DFT results

crystal, space group, method, result
tetragonal Rh₅NiMg₂B₂, P4/mbm, r²SCAN, quadrupole coupling size (Ni) 7.41 MHz; highest NQR line (Ni) 3.71 MHz; field gradient Vzz (B) 0.37 ×10²¹ V/m²; field gradient's asymmetry (B) 0.30; quadrupole coupling size (B) 0.363 MHz; highest NQR line (B) 0.184 MHz
Zr2TiAu, P42/mmc, r²SCAN, quadrupole coupling size (Ti) 1.38 MHz; highest NQR line (Ti) 0.295 MHz
Zr3FeGa3Ge2, P-62m, r²SCAN, quadrupole coupling size (Ge) 35.5 MHz; highest NQR line (Ge) 5.92 MHz
tetragonal MoV₂Ge, P4₂/mmc, r²SCAN, quadrupole coupling size (Mo) 2.40 MHz; highest NQR line (Mo) 0.720 MHz; field gradient Vzz (Ge) 2.29 ×10²¹ V/m²; field gradient's asymmetry (Ge) 0.48; quadrupole coupling size (Ge) 10.8 MHz; highest NQR line (Ge) 1.77 MHz